Task: estimate the DFT-PBE result for Li2TaNbO6 [R3].
Answer: cell volume V (hexagonal axes) 327.0 Å³ and number of atoms in the cell 30

Task: estimate the DFT (r2SCAN) result for RhAcGe [Pnma].
Answer: volume of the unit cell 265.9 Å³, number of formula units Z 4 and volume per atom 22.16 Å³

Q: What does BEEF-vdW give for AgCdLa4Mg6 [Fmm2]?
A: The cell volume (48 atoms) is 1344 Å³.

Task: estimate the DFT (r2SCAN) result for RuTaHf2 [P4/mmm].
Answer: volume of the unit cell (4 atoms) 73.70 Å³